Within r2SCAN, Cu₂GeMgSe₄ (Pmn2₁) is found to have a magnetic moment of 0.00 μB per formula unit. Within r2SCAN+rVV10, Cl₉Fr₃Sb₂ (P-6m2) is found to have a magnetic moment of 0.00 μB/formula unit. Within r2SCAN, CaCu₂Mg₂ (Cmmm) is found to have a total spin moment of 0.00 μB per formula unit. Within HSE06, cubic perovskite F₃MnRb is found to have a magnetic moment of 0.00 μB/formula unit. rock-salt FRb was studied in r2SCAN, where its total spin moment equals 0.00 μB per formula unit. Within r2SCAN+rVV10, AgInS₂ (P-4m2) is found to have a total spin moment per formula unit of 0.00 μB. Within r2SCAN, Cd₂O₉Ta₂Zn₂ (P-3c1) is found to have a total magnetic moment per formula unit of 0.00 μB. BaMo₃N₆ (P6₃22) was studied in r2SCAN (remark: the magnetic order is undecided), where its magnetic moment equals 1.95 μB/formula unit. Within r2SCAN, MnRu₅Sc₆ (Immm) is found to have a net magnetic moment of 0.00 μB per formula unit. Within r2SCAN, LuMg₂N₄Ta (C2/c) is found to have a total magnetic moment per formula unit of 0.00 μB. Within r2SCAN, As₂O₇Sr₂ (P-1) is found to have a total magnetic moment per formula unit of 0.00 μB. Zr3TeCl7 (P-3m1) was studied in r2SCAN+rVV10 (remark: the magnetic order is undecided), where its total magnetic moment equals 3.00 μB per formula unit. LiTiVO4 (Imma) was studied in r2SCAN+U+rVV10, where its M_tot equals 0.00 μB per formula unit. Within r2SCAN+rVV10, Ba₂Cd (P4/mmm) is found to have a magnetic moment of 0.00 μB per formula unit. Within rev-vdW-DF2, A15 Nb3Sn (Pm-3n) is found to have a magnetic moment of 0.00 μB per formula unit. Mg₃O₅Te (Pmn2₁) was studied in r2SCAN+rVV10, where its magnetic moment equals 0.00 μB/formula unit.